DFT-r2SCAN predicts that RaGe₇N₁₀ (Pc) has a calculated energy gap of 2.8 eV.

r²SCAN+rVV10 gives GeS(001) covered by Ru₂Si(010) (remark: this method failed a lab check: work of separation) a work of separation (WoS) of 1.81 J m⁻².

DFT-PBEsol predicts that LaAuIn₂Si (Imm2) has a formation enthalpy of -0.4 eV atom⁻¹.

DFT-r2SCAN gives AgNbS3 (Cmcm) a r.m.s. amplitude of vibration of sulfur parallel to the a axis at 298 K of 0.080 Å, an RMS atomic displacement (S, b axis, 298 K) of 0.085 Å and an rms thermal displacement of S atoms parallel to c at 298 K of 0.073 Å.